Calculated properties

r²SCAN+rVV10 predicts that P63/mmc AuSn(0001) on Fm-3m Ag(111) has a work of separation (WoS) of 1.43 J/m², a shortest distance across the interface of 2.63 Å and a contact potential difference V_CPD of -0.35 eV.
r²SCAN+rVV10 gives a bilayer of ZrTeSe (remark: this method failed a lab check: work of separation) a reversible work of separation per unit interface area of 0.298 J/m².